## LaScIrO6 (space group P-31c)
r2SCAN results
minimum Ir–O interatomic distance: 1.93 Å
minimum Sc–O interatomic distance: 2.09 Å
minimum La–O interatomic distance: 2.44 Å